Computed values

Calculations on melt-quenched amorphous C (density 2.484 g/cm³) with r2SCAN+rVV10 (remark: a learned potential made the glass) yield a Cahill minimum lattice thermal conductivity at 300 K of 1.8 W m-1 K-1, a Cahill-Pohl lower limit to the thermal conductivity at high T of 3.9 W m-1 K-1, a longitudinal sound velocity of 13.1 km/s and a shear sound velocity of 7.56 km/s.
With r2SCAN+rVV10, we obtain for a β′-TaRu(111)/cubic NdB₆(111) stack an ideal work of separation of 3.27 J/m2, a shortest film–substrate distance of 2.12 angstrom and a ΔΦ (TaRu relative to NdB₆) of 0.56 eV.
Calculations on Fr₂Li₂SiO₄ in P1̄ with r2SCAN meta-GGA yield a Si-site V_zz of -1.77 ×10²¹ V/m² and a silicon electric field gradient (EFG) asymmetry parameter of 0.99.
With r2SCAN and r2SCAN+rVV10, we obtain for La₅GaSe₈ in I4̄ (remark: signs depend on the cell's orientation) a 63 component of the linear electro-optic tensor r of -1.11 pm/V, a 13 component of the linear electro-optic tensor r of 0.87 pm/V, a 41 component of the linear electro-optic tensor r of -0.41 pm/V and a 51 component of the linear electro-optic tensor r of 0.05 pm/V.
Calculations on N on Se's site in Cu2InBSe4 in I-4 with r2SCAN with HSE06 band edges yield a charge-state transition level (0/-1) referenced to the VBM of 0.09 eV and a charge-state transition level (0/-1) under the CBM of 1.63 eV.
With DD-RSH-CAM, we obtain for N substituting for O in C₁₄H₆K₂O₁₈Tb₂ in P1̄ (on the 2i (0.48, 0.93, 0.21) site) (remark: 4f levels left out) a charge-state transition level (+1/0) referenced to the VBM of 4.27 eV and a charge-state transition level (+1/0) under the CBM of 2.34 eV.
Calculations on Hf₂MnZn in P4/mmm with r2SCAN meta-GGA yield an absorptive part ε_2 of the interband dielectric function averaged from 800 to 2500 nm of 16.
Calculations on an orthorhombic CuTe(001)/cubic CdSe(110) stack with r2SCAN+rVV10 (remark: this method failed a lab check: work of separation) yield an ideal work of separation of 0.21 J/m2.
With r2SCAN meta-GGA, we obtain for LaAg₄Au in F4̄3m a N(E_F) of 0.42 per eV per atom.
Calculations on Pb₂CdO₂Cl₂ in C2/m with r2SCAN+rVV10 yield a ΔE_f of -1.43 eV/atom.
Calculations on TiTa₆Ru₂ in C2/m with r2SCAN meta-GGA yield a mean Ti Bader volume of 10.3 Å³, a mean Ta Bader volume of 16.6 Å³ and a mean Ru Bader volume of 20.2 Å³.
Calculations on C₈H₁₂N₆O₄ in P2₁/c with r2SCAN+rVV10 yield an n-type DOS effective mass of 5.5 m_e, a conduction band effective density of states N_c at 300 K of 3.2e+20 per cm³, an energy distance from the lowest conduction band to the next of 0.00 eV, a hole effective mass of 15 m_e, a density-of-states mass m_d* for holes of 8.2 m_e and a hole effective density of states (Nv) at 300 K of 5.9e+20 per cm³.
Calculations on Sc₃SnO in Pm3̄m with r2SCAN meta-GGA (remark: metallic, and in good metals electrons carry most of the heat) yield a B/G of 3.28, a longitudinal elastic wave velocity (v_l) of 5.44 km/s, a transverse acoustic velocity of 2.53 km/s, a mean sound speed of 2.85 km/s, a T_D of 328 K and a theoretical minimum κ_L of 0.87 W m-1 K-1.
Calculations on Y₃Ag₂Al₃ in Cmcm with r2SCAN meta-GGA yield an energy width ΔE of the hyperbolic window of 0.00 eV and an absorptive part ε_2 of the interband dielectric function averaged from 800 to 2500 nm of 41.
Calculations on SrGe₄O₉ in P321 with r2SCAN meta-GGA (remark: signs depend on the cell's orientation) yield a purely electronic Pockels coefficient r41 of 0.00 pm/V and a purely electronic Pockels coefficient r11 of 0.06 pm/V.
Calculations on holes in Cu2HgSiS4 in Pmn21 with r2SCAN + spin-orbit coupling (remark: The undoped crystal's own electrons and holes change the coefficient by 10 μV/K or more up to 10¹⁸ per cm³ at 600 K and up to 10¹⁹ at 900 K, and the second set's often at heavier doping and lower temperature too. Those values, of which some even have their sign reversed, hang on the gap, and on giving electrons and holes the same relaxation time. r2SCAN usually makes a gap too narrow. HSE06 gives these bands a gap of 1.64 eV) yield a maximum PF/τ at 300 K of 10 ×10¹⁰ W/(m K² s), a maximum PF/τ at 600 K of 31 ×10¹⁰ W/(m K² s) and a maximum PF/τ at 900 K of 45 ×10¹⁰ W/(m K² s).
Calculations on CaHfIr₂Al in I4̄m2 with r2SCAN meta-GGA yield a CIELAB lightness L* of 73, a redness (a*) of 4, a b* coordinate in CIELAB colour space of -3 and a CIELAB chroma C* of 5.
With r2SCAN meta-GGA, we obtain for Y3AgAu2Zn2In in Amm2 a mean Y Bader volume of 15.8 Å³, a mean Ag Bader volume of 23.1 Å³, a mean Au Bader volume of 29.4 Å³, a mean Zn Bader volume of 19.1 Å³ and a mean In Bader volume of 24.7 Å³.
Calculations on Ca₂FePdO₆ in P2₁/c with r2SCAN+U yield a relative change in magnetic moment per unit volumetric strain, (dM/M)/(dV/V) of 0.49.
Calculations on Gd₇Pd₃ in P6₃mc with r2SCAN meta-GGA yield a volume-specific absorption cross-section σ_abs/V of a small sphere in H₂O (400–700 nm) of 22 μm²/μm³ and a volume-specific absorption cross-section σ_abs/V of a small sphere in H₂O (700–1350 nm) of 5.6 μm²/μm³.
Calculations on Be₂PbSiAs₄ in I4̄ (temperature: 300, mass of: Pb, mass: 118.7) with Boltzmann equation in r2SCAN, with Pb's mass set to 118.7 yield a mean phonon Γ/ω at 300 K (r2SCAN BTE, atomic mass of one species altered) of 0.43 %, a relative coherence contribution to the lattice thermal conductivity at 300 K (BTE, r2SCAN, one element's mass changed) of 0.23 %, a 4-phonon to total scattering rate ratio τ_4ph⁻¹/τ_tot⁻¹ for heat-carrying modes with one element's mass rescaled (phonon BTE, r2SCAN, 300 K) of 6.9 % and a phonon mean free path at 50% cumulative lattice thermal conductivity at 300 K (BTE, r2SCAN, one element's mass changed) of 289.5 nm.
Calculations on the AlGaP (Al content 25%)–Al₀.₆₈₇₅Ga₀.₃₁₂₅As₀.₄₃₇₅P₀.₅₆₂₅ heterointerface (substrate: GaAs₀.₅P₀.₅(001)) with HSE06 + spin-orbit coupling yield a CBO (Al₀.₆₈₇₅Ga₀.₃₁₂₅As₀.₄₃₇₅P₀.₅₆₂₅ relative to Al₀.₂₅Ga₀.₇₅P) of -0.0296 eV, a VBO (Al₀.₂₅Ga₀.₇₅P relative to Al₀.₆₈₇₅Ga₀.₃₁₂₅As₀.₄₃₇₅P₀.₅₆₂₅) of 0.0696 eV, a calculated bandgap of Al₀.₂₅Ga₀.₇₅P of 2.01 eV and a calculated bandgap of Al₀.₆₈₇₅Ga₀.₃₁₂₅As₀.₄₃₇₅P₀.₅₆₂₅ of 2.05 eV.
With r2SCAN+rVV10 with HSE06 band edges, we obtain for interstitial Ba in BaThBr6 in Pmma (remark: further charges may be stable) a charge-state transition level (+2/+1) referenced to the VBM of 3.03 eV and a charge-state transition level (+2/+1) under the CBM of 0.97 eV.
With HSE06 hybrid DFT, we obtain for a Cu-site vacancy in CuAuGa₂O₄ in P6̄m2 a charge-state transition level (0/-1) referenced to the VBM of 0.06 eV and a charge-state transition level (0/-1) under the CBM of 1.43 eV.
With r2SCAN meta-GGA, we obtain for IrP₂O₇ in P1̄ a bulk modulus of 70 GPa.
Calculations on conduction-band electrons in ullmannite-type BiIrTe with r2SCAN + spin-orbit coupling (remark: The undoped crystal's own electrons and holes change the coefficient by 10 μV/K or more up to 10¹⁸ per cm³ at 600 K and up to 10¹⁹ at 900 K, and the second set's often at heavier doping and lower temperature too. Those values hang on the gap, and on giving electrons and holes the same relaxation time. r2SCAN usually makes a gap too narrow. HSE06 gives these bands a gap of 0.86 eV) yield a Seebeck coefficient at 600 K and a carrier concentration of 1e+18 cm⁻³ of -361 μV K⁻¹, a Seebeck coefficient at 600 K and a carrier concentration of 1e+19 cm⁻³ of -467 μV K⁻¹, a Seebeck coefficient at 600 K and a carrier concentration of 1e+20 cm⁻³ of -286 μV K⁻¹ and a Seebeck coefficient at 600 K and a carrier concentration of 1e+21 cm⁻³ of -133 μV K⁻¹.
Calculations on amorphous Hf40Zr35Al25 oxide with r2SCAN+rVV10 (remark: a learned potential made the glass; this method failed its lab check; its conductivities tend to be low) yield an Allen-Feldman thermal conductivity at 100 K of 0.410 W m-1 K-1, an Allen-Feldman thermal conductivity at 150 K of 0.590 W m-1 K-1, an Allen-Feldman thermal conductivity at 200 K of 0.727 W m-1 K-1, an Allen-Feldman thermal conductivity at 250 K of 0.828 W m-1 K-1, an Allen-Feldman thermal conductivity at 400 K of 0.994 W m-1 K-1 and an Allen-Feldman thermal conductivity at 500 K of 1.05 W m-1 K-1.
With r2SCAN meta-GGA, we obtain for a dilute B solute on Ge's site in Sn3Ge in P-4m2 a solution energy at the solubility limit of 1.50 eV and a ΔV of -29.4 Å³ per solute atom.
Calculations on BiRuSbO₆(101̄0) surface in P3̄1c (top layer a half-occupied layer of Bi₂O₄, then RuSb) with r2SCAN meta-GGA yield a γ_surf of 0.97 J/m2.
Calculations on conduction-band electrons in cubic LiZnSb with HSE06 + spin-orbit coupling yield a Seebeck coefficient at 600 K and a carrier concentration of 1e+18 cm⁻³ of -598 μV K⁻¹, a Seebeck coefficient at 600 K and a carrier concentration of 1e+19 cm⁻³ of -403 μV K⁻¹, a Seebeck coefficient at 600 K and a carrier concentration of 1e+20 cm⁻³ of -230 μV K⁻¹ and a Seebeck coefficient at 600 K and a carrier concentration of 1e+21 cm⁻³ of -119 μV K⁻¹.
With r2SCAN+rVV10 with HSE06 band edges, we obtain for Se vacancy in Zn2TeSe in R3m a charge-state transition level (+2/0) referenced to the VBM of 0.59 eV and a charge-state transition level (+2/0) under the CBM of 0.96 eV.
Calculations on Zr6Ta3Ir2Rh in Cmmm with r2SCAN meta-GGA yield a calculated density of 11.50 g/cm^3, a mean nearest-neighbour distance of 2.877 angstrom, a lattice parameter along the a axis of 4.673 angstrom, a b-axis lattice constant of 14.01 angstrom, a c-axis lattice parameter of 6.958 angstrom and an average distance between Rh and its 8 nearest neighbours of 2.852 angstrom.